Task: estimate the r2SCAN result for bikitaite (LiAlSi$_2$O$_6$·H$_2$O) (P1) (remark: signs depend on the cell's orientation).
Answer: electronic contribution to the electro-optic coefficient r11 0.30 pm/V, electronic contribution to the electro-optic coefficient r53 -0.09 pm/V, electronic contribution to the electro-optic coefficient r31 -0.09 pm/V, electronic contribution to the electro-optic coefficient r63 -0.01 pm/V, electronic contribution to the electro-optic coefficient r23 0.08 pm/V and electronic contribution to the electro-optic coefficient r41 -0.01 pm/V

Task: estimate the r2SCAN result for KGe$_3$TaO$_9$ (P-6c2) (remark: signs depend on the cell's orientation).
Answer: electronic contribution to the electro-optic coefficient r22 0.10 pm/V

Q: What does r2SCAN give for Ag2B2Se3S (C2) (remark: signs depend on the cell's orientation)?
A: The electronic contribution to the electro-optic coefficient r63 is -0.92 pm/V, the electronic contribution to the electro-optic coefficient r32 is -1.51 pm/V, the electronic contribution to the electro-optic coefficient r43 is -1.51 pm/V, the electronic contribution to the electro-optic coefficient r61 is 0.81 pm/V, the electronic contribution to the electro-optic coefficient r12 is 0.91 pm/V and the electronic contribution to the electro-optic coefficient r52 is -0.90 pm/V.

Q: What does r2SCAN give for ZrMgSr$_2$S$_5$ (Cmc2$_1$) (remark: signs depend on the cell's orientation)?
A: The electronic contribution to the electro-optic coefficient r51 is 0.18 pm/V, the electronic contribution to the electro-optic coefficient r33 is -0.21 pm/V, the electronic contribution to the electro-optic coefficient r23 is -0.43 pm/V, the electronic contribution to the electro-optic coefficient r13 is 0.15 pm/V and the electronic contribution to the electro-optic coefficient r42 is -0.50 pm/V.

Task: estimate the r2SCAN result for Zn2SiS4 (I-42m) (remark: signs depend on the cell's orientation).
Answer: electronic contribution to the electro-optic coefficient r41 -1.76 pm/V and electronic contribution to the electro-optic coefficient r63 -1.79 pm/V

Q: What does r2SCAN and r2SCAN+rVV10 give for SnAu$_2$BaSeS$_3$ (P1) (remark: signs depend on the cell's orientation)?
A: The electronic contribution to the electro-optic coefficient r22 is 1.94 pm/V, the electronic contribution to the electro-optic coefficient r13 is -0.72 pm/V, the electronic contribution to the electro-optic coefficient r11 is 0.69 pm/V, the electronic contribution to the electro-optic coefficient r43 is -0.70 pm/V, the electronic contribution to the electro-optic coefficient r23 is 0.47 pm/V and the electronic contribution to the electro-optic coefficient r32 is -0.66 pm/V.

Task: estimate the r2SCAN and r2SCAN+rVV10 result for SbBO$_3$ (Cc) (remark: signs depend on the cell's orientation).
Answer: electronic contribution to the electro-optic coefficient r33 -2.40 pm/V, electronic contribution to the electro-optic coefficient r51 -1.01 pm/V, electronic contribution to the electro-optic coefficient r13 -0.87 pm/V, electronic contribution to the electro-optic coefficient r23 -0.32 pm/V, electronic contribution to the electro-optic coefficient r42 -0.37 pm/V and electronic contribution to the electro-optic coefficient r21 -1.02 pm/V

Task: estimate the r2SCAN result for weberite-type TaDy$_3$O$_7$ (C222$_1$) (remark: signs depend on the cell's orientation).
Answer: electronic contribution to the electro-optic coefficient r41 0.04 pm/V, electronic contribution to the electro-optic coefficient r63 0.04 pm/V and electronic contribution to the electro-optic coefficient r52 0.04 pm/V

Task: estimate the r2SCAN and r2SCAN+rVV10 result for HgMgSeS (R3m) (remark: signs depend on the cell's orientation).
Answer: electronic contribution to the electro-optic coefficient r22 -3.68 pm/V, electronic contribution to the electro-optic coefficient r33 5.46 pm/V, electronic contribution to the electro-optic coefficient r51 2.11 pm/V and electronic contribution to the electro-optic coefficient r13 1.81 pm/V

Task: estimate the r2SCAN result for BeZn$_3$S$_4$ (I-42m) (remark: signs depend on the cell's orientation).
Answer: electronic contribution to the electro-optic coefficient r41 1.05 pm/V and electronic contribution to the electro-optic coefficient r63 1.05 pm/V

Q: What does r2SCAN give for Ag$_3$SiF$_7$ (Cm) (remark: signs depend on the cell's orientation)?
A: The electronic contribution to the electro-optic coefficient r31 is 1.33 pm/V, the electronic contribution to the electro-optic coefficient r11 is 0.54 pm/V, the electronic contribution to the electro-optic coefficient r21 is -0.50 pm/V, the electronic contribution to the electro-optic coefficient r23 is 0.10 pm/V, the electronic contribution to the electro-optic coefficient r51 is -0.11 pm/V and the electronic contribution to the electro-optic coefficient r53 is 1.40 pm/V.

Task: estimate the r2SCAN result for Zn$_7$MgSe$_8$ (F-43m) (remark: signs depend on the cell's orientation).
Answer: electronic contribution to the electro-optic coefficient r41 -2.12 pm/V